Computed values

ScHfNi (Pnma), (001) surface, 7.6 Å film
functional: DFT-r2SCAN
surface energy per unit area: 1.8 J m-2

K2CdO2 (Pbcn), (100) surface
functional: DFT-r2SCAN
surface energy per unit area: 0.4 J m-2

CuMg14AlO16 (Pmmm), (010) surface
functional: DFT-r2SCAN
surface energy per unit area: 1.0 J m-2

monoclinic C10H18MnN2O8 (P2_1/c), (010) facet, terminated by 2 H (out of 3 H), with CH (out of CH2O), H, HN, CH, HO (out of CH2O), CO, H (out of 3 H) and CO2 beneath
functional: r2SCAN+rVV10
surface energy per unit area: 0.2 J m-2

rhombohedral Ga4ZnAs4S (R3m), (11-26) facet
functional: DFT-r2SCAN
remark: may be polar
surface energy per unit area: 0.9 J m-2

MgSn(BO3)2 (R-3), (10-14) surface
functional: DFT-r2SCAN
surface energy per unit area: 1.1 J m-2

orthorhombic InTlPtPd (Cmcm), (010) facet
functional: DFT-PBEsol
surface energy per unit area: 0.6 J m-2

LiBe2BO4 (I-42m), (103) surface
functional: DFT-r2SCAN
surface energy per unit area: 1.5 J m-2